Calculated properties

Formula; Space group; Case; Method; Result
erniggliite (Tl₂SnAs₂S₆); -; at 300 K; r2SCAN+rVV10; "median velocity of phonons carrying heat along the best-conducting direction 1.0 km/s; median lifetime of heat-carrying phonons along the direction of highest thermal conductivity 1.4 ps"
SrGe₂O₅; Cmce, orthorhombic; at 600 K; r2SCAN; "median velocity of phonons carrying heat along the best-conducting direction 2.4 km/s; median lifetime of heat-carrying phonons along the direction of highest thermal conductivity 0.63 ps"
K₂LiInAs₂; Cmce, orthorhombic; at 300 K; r2SCAN+rVV10; "median velocity of phonons carrying heat along the best-conducting direction 1.7 km/s; median lifetime of heat-carrying phonons along the direction of highest thermal conductivity 11 ps"
Pb₂HgO₂I₂; C2/m, monoclinic; at 300 K; r2SCAN+rVV10; "median velocity of phonons carrying heat along the best-conducting direction 1.1 km/s; median lifetime of heat-carrying phonons along the direction of highest thermal conductivity 8.5 ps"
ScGaS₃; Pnma, orthorhombic; at 300 K; r2SCAN; "median group velocity v_g of the heat carriers in the most thermally resistive direction 2.0 km/s; τ_median of heat carriers along the axis of smallest κ 67 ps"
Sr2ScGaS5; Cmc21; at 300 K; r2SCAN; "median velocity of phonons carrying heat along the best-conducting direction 1.8 km/s; median lifetime of heat-carrying phonons along the direction of highest thermal conductivity 5.7 ps"
BAM (MgAlB₁₄); -; at 300 K; r2SCAN; "median velocity of phonons carrying heat along the best-conducting direction 5.7 km/s; median lifetime of heat-carrying phonons along the direction of highest thermal conductivity 4.8 ps"
CaMnSi2O6; C2/c; at 600 K; r2SCAN+U; "median group velocity v_g of the heat carriers in the most thermally resistive direction 2.5 km/s; τ_median of heat carriers along the axis of smallest κ 2.6 ps"
BaCO₃; R3m, rhombohedral; at 300 K; r2SCAN; median velocity of the phonons responsible for heat conduction 2.3 km/s
Sr₃BiN; P6₃/mmc, hexagonal; at 300 K; r2SCAN+rVV10; "median velocity of phonons carrying heat along the best-conducting direction 2.4 km/s; median lifetime of heat-carrying phonons along the direction of highest thermal conductivity 5.2 ps"
MgSiO₃ post-perovskite; Cmcm, orthorhombic; at 600 K; r2SCAN; "median velocity of phonons carrying heat along the best-conducting direction 4.4 km/s; median lifetime of heat-carrying phonons along the direction of highest thermal conductivity 0.62 ps"
PbTiO3; R-3; at 300 K; r2SCAN+rVV10; "median group velocity v_g of the heat carriers in the most thermally resistive direction 1.0 km/s; τ_median of heat carriers along the axis of smallest κ 20 ps"